We ran HSE06+D3 on ZnCdTeSe in R3m, rhombohedral and found that its volume is 28 Å3/atom.
When Pt3AgIn6 in P-3m1 is calculated with PBEsol, the volume is 20 Å3/atom.